compound, source, unit cell volume
"Fe12Zr2P7 (P-6, Z = 1, single crystal)", measured, "252 Å³, or 12.00 Å³ per atom"